Hg4Se3S (space group P-1) | r2SCAN+D3(BJ) | unit cell volume: 428.4 Å³ | number of formula units Z: 2
Al3Ni2Co (space group P-3m1) | MACE-MPA-0 (machine-learned potential) | conventional cell volume: 71.32 Å³ | number of atoms in the cell: 6
Zn4MgS5 (space group P3m1) | DFT-r2SCAN | unit-cell volume: 403.8 Å³ | number of formula units Z: 2 | volume per atom: 20.19 Å³
BiAuSe2 (space group P3m1) | SevenNet-0 (machine-learned potential) (remark: doubtful: it relaxed to a cell whose proportions differ from the given one's by over 8%) | unit cell volume: 121.4 Å³ | number of formula units Z: 1 | volume per atom: 30.35 Å³
AuAg (space group Pmmn) | EAM (force field) | conventional cell volume (4 atoms): 67.44 Å³ | volume per atom: 16.86 Å³
Bi3CoMn2S6 (space group C2/m) | DFT-HSE06 (remark: doubtful) | conventional cell volume: 520.2 Å³ | number of formula units Z: 2
KLiSe (space group P4/nmm) | DFT-r2SCAN | cell volume (Z = 2): 146.2 Å³ | volume per atom: 24.36 Å³
Co6NbTi5 (space group Immm) | DFT-r2SCAN | volume of the unit cell: 310.1 Å³ | number of atoms in the cell: 24 | volume per atom: 12.92 Å³